Computed values

When InCr5Se8 in F-43m is calculated with r2SCAN meta-GGA, the site moments (In) is 0.03 μB. When Ac2VN3 in C2/c, #15 is calculated with r2SCAN meta-GGA, the site moments (V) is 0.41 μB. We ran r2SCAN+rVV10 on C20H26CoF8N4O10 in P-1, #2 and found that its site moments (Co) is 2.60 μB. When C8H20Cl4MoO2 in P21/c, #14 is calculated with r2SCAN+rVV10, the site moments (Mo) is 1.11 μB. When Zr5FeBi2 in Pbam, #55 is calculated with r2SCAN meta-GGA, the site moments (Fe) is -0.83 μB. When TaNiIr2 in P4/mmm, #123 is calculated with r2SCAN meta-GGA, the site moments (Ta) is -0.07 μB, the site moments (Ni) is 0.47 μB and the site moments (Ir) is 0.19 μB. We ran r2SCAN meta-GGA on CrIrAl5 in P4/mmm, #123 and found that its site moments (Cr) is 3.26 μB and its site moments (Ir) is 0.06 μB. When MoNi3Rh3 in P63/m, #176 is calculated with r2SCAN meta-GGA, the site moments (Mo) is -0.15 μB, the site moments (Ni) is 0.73 μB and the site moments (Rh) is 0.25 μB. When Li2BaCoO4 in I-42m, #121 is calculated with r2SCAN+U, the site moments (Co) is 3.01 μB and the site moments (O) is 0.37 μB. When UCl2F2 in C2/m, #12 is calculated with r2SCAN+rVV10, the site moments (U) is 1.54 μB. We ran r2SCAN meta-GGA on Sc5Fe2Cu in I4/mcm and found that its site moments (Fe) is 2.23 μB and its site moments (Cu) is -0.03 μB. We ran r2SCAN meta-GGA on ordered YMg0.5Zn0.5 in P4/mmm, #123 and found that its site moments (Y) is 0.05 μB. When LiTlNpCl6 in P-31c is calculated with r2SCAN+U, the site moments (Np) is 2.88 μB. When Th6OsCl15 in Im-3m, #229 is calculated with r2SCAN+rVV10, the site moments (Th) is 0.05 μB and the site moments (Os) is -0.03 μB. We ran r2SCAN meta-GGA on V3CoRh6 in P21/m, #11 and found that its site moments (Co) is -1.96 μB. We ran r2SCAN+rVV10 on Y6CrBi2 in P-62m, #189 and found that its site moments (Cr) is -3.62 μB. We ran r2SCAN meta-GGA on Sc6SiBi2 in P-62m, #189 and found that its site moments (Si) is -0.07 μB. We ran r2SCAN+rVV10 on Mn2TiTe6 in C2/m, #12 and found that its site moments (Mn) is 3.59 μB and its site moments (Ti) is 0.19 μB. We ran r2SCAN meta-GGA on Mn2GaV2Se8 in Imm2, #44 and found that its site moments (Mn) is 3.74 μB, its site moments (Ga) is 0.04 μB and its site moments (V) is 1.77 μB. When ordered Sr2In0.5Ga0.5 in P-1, #2 is calculated with r2SCAN meta-GGA, the site moments (In) is 0.11 μB. When GdSc3(BO3)4 in P-1, #2 is calculated with r2SCAN meta-GGA, the site moments (Gd) is 6.86 μB. When C20H22CuN4O8 in P-1 is calculated with r2SCAN+rVV10, the site moments (Cu) is 0.71 μB. We ran r2SCAN+U on Rb3Ac3PuO8 in R-3m, #166 and found that its site moments (Pu) is 3.59 μB. When Mn3Rh2Te8 in C2/m, #12 is calculated with r2SCAN+rVV10, the site moments (Rh) is 0.09 μB. We ran r2SCAN+rVV10 on CsHg2PuCl8 in P-1, #2 and found that its site moments (Pu) is 4.67 μB. When GdY7O12 in I212121, #24 is calculated with r2SCAN meta-GGA, the site moments (Gd) is 6.85 μB. When La5SnGe2 in I4/mcm, #140 is calculated with r2SCAN meta-GGA, the site moments (Sn) is -0.05 μB and the site moments (Ge) is -0.05 μB. We ran r2SCAN+U+rVV10 on K2TlTiCl6 in P-1, #2 and found that its site moments (Ti) is 0.83 μB. We ran r2SCAN+rVV10 on RbLiU2Se5 in I4/mcm, #140 and found that its site moments (U) is 2.00 μB. We ran r2SCAN+U on Fr5Ce2F12 in C2/m, #12 and found that its site moments (Ce) is 0.49 μB. When BaLa8Ir5 in C2/m, #12 is calculated with r2SCAN meta-GGA, the site moments (Ba) is 0.09 μB. When (NH4)2NaVF6 in C2/m is calculated with r2SCAN+U, the site moments (V) is 1.53 μB.